compound, symmetry, case, theory, remark, result
TbPd₂Ge₂, "I4/mmm, tetragonal", -, DFT (r2SCAN), -, "electrons per atom (filled shells, Ge 4p) 2.9; band centre from the Fermi level (filled shells, Ge 4p) -3.53 eV"
Pb₂Zn₅S₄Se₃, "R3m, rhombohedral", -, PET-MAD-S 1.6 (machine-learned potential), -, lowest optical phonon at the zone centre (negative if imaginary) -29.45 cm⁻¹
BaMg4Si3, P4/mmm, electrons, HSE06 with spin–orbit coupling, -, highest power factor over relaxation time (300 K) 2.5 ×10¹⁰ W/(m K² s); highest power factor over relaxation time (600 K) 10 ×10¹⁰ W/(m K² s); highest power factor over relaxation time (900 K) 21 ×10¹⁰ W/(m K² s)
NbV₂O₆, "P2₁/c, monoclinic", -, r2SCAN+U, -, energy of formation -2.71 eV per atom
Ti₅VSe₁₀, "P-1, triclinic", -, DFT (r2SCAN), -, mean Bader charge (Ti) 1.67 e; mean Bader charge (V) 1.29 e; mean Bader charge (Se) -0.96 e
SnF₂ (tin difluoride), "C2/m, monoclinic", -, hybrid DFT (HSE06), -, theoretical smallest direct gap 3.254 eV
Fe₄PtNi, "P6/mmm, hexagonal", -, r2SCAN-L, doubtful: it includes the strain energy of another functional's geometry, energy of formation 0.09 eV per atom
chalcopyrite copper aluminium disulphide, "I-42d, tetragonal", -, DFT (r2SCAN), -, energy of formation -0.98 eV per atom
tetragonal scheelite BiVO4, I41/a, -0.8% biaxial strain in the (001) plane, DFT (PBEsol), -, theoretical smallest direct gap 2.154 eV
κ-aluminum(III) oxide, -, "Al self-interstitial (Alᵢ), in the growth that favours it most", r2SCAN with HSE06 band edges, further charges may be stable, formation energy with Fermi level at valence band top (charge +3) -11.00 eV
Nb₉Fe₂Ru, "C2/m, monoclinic", -, LDA (VWN), -, density of states within about 0.4 eV of the Fermi level 0.837 states/eV per atom
VCr₂Fe, "F-43m, cubic", -, DFT (r2SCAN), -, colour CIELAB (L*) 79; colour CIELAB (a*) -2; colour CIELAB (b*) 1; colour CIELAB (C*) 2
MgZr₄Te₈, "C2/m, monoclinic", -, r2SCAN+rVV10, -, volume 29.4 Å³ per atom
hcp Lu(0001)/hexagonal MoS₂(0001) interface, -, -, r2SCAN+rVV10, -, shortest distance across 2.62 Å; interface dipole -1.58 eV
"cubic GaAs(110)/double perovskite Ca₃WO₆(001) junction, lattice match 4", -, -, r2SCAN+rVV10 with HSE06 band edges, -, valence offset (film less substrate) 3.16 eV; conduction offset (film less substrate) -0.150 eV
MgAg₄Sn, "C2/m, monoclinic", -, DFT (r2SCAN), -, "electrons per atom (filled shells, Ag 4d) 9.9; band centre from the Fermi level (filled shells, Ag 4d) -5.21 eV; electrons per atom (filled shells, Sn 5s) 1.7; band centre from the Fermi level (filled shells, Sn 5s) -7.52 eV; electrons per atom (filled shells, Sn 5p) 3.4; band centre from the Fermi level (filled shells, Sn 5p) -3.28 eV"
BiAlSe, "P2₁/m, monoclinic", at 300 K, r2SCAN+rVV10, -, median speed (heat carriers along the best direction) 1.4 km/s; median lifetime (heat carriers along the best direction) 15 ps
ZnInAlO₄, "Cmcm, orthorhombic", "O(1s) photoemission peak, reference: IrO2, in space group 136", DFT (r2SCAN), -, binding energy from the valence band top 528.85 eV; binding energy shift -1.15 eV; initial state part of the shift -3.04 eV; screening part of the shift 1.89 eV
Cs₃Ca₂PuCl₉, "P-3m1, trigonal", -, r2SCAN+U, -, "electrons per atom (filled shells, Cs 5p) 6.0; band centre from the valence band top (filled shells, Cs 5p) -10.91 eV; electrons per atom (filled shells, Pu 6d) 1.0; band centre from the valence band top (filled shells, Pu 6d) -6.18 eV; electrons per atom (filled shells, Pu 5f) 6.0; band centre from the valence band top (filled shells, Pu 5f) -0.35 eV"
MgHfCoIr, "F-43m, cubic", -, DFT (r2SCAN), -, states at the Fermi level per eV per atom of its element (Hf 5d) 0.45; states at the Fermi level per eV per atom of its element (Co 3d) 0.28; states at the Fermi level per eV per atom of its element (Ir 5d) 0.20
Ba₂Sr₂Fe₄O₁₁, "Cmmm, orthorhombic", -, r2SCAN+U, -, vibrational free energy (50 K) 52 meV/atom; vibrational free energy (100 K) 51 meV/atom; vibrational free energy (200 K) 40 meV/atom; vibrational free energy (298 K) 21 meV/atom; vibrational free energy (600 K) -77 meV/atom; vibrational free energy (1000 K) -265 meV/atom
Sr₃MnFeO₇, "I4mm, tetragonal", "N on the O site (N_O) (next to 1 Fe and 1 Mn), 1 in 28", DFT (PBEsol), doubtful, net spin moment of the cell 25.86 μB
Tl3Tm2ScS6, C2/m, -, DFT (r2SCAN), -, mean electron mass 0.88 electron masses
Mo2SeS3, P3m1, "Se on Mo's site, site 1b at 1/3 2/3 0.49", DD-RSH-CAM, -, transition level above valence band (+1/0) 0.08 eV; transition level below conduction band (+1/0) 1.12 eV; transition level above valence band (0/-1) 0.81 eV; transition level below conduction band (0/-1) 0.39 eV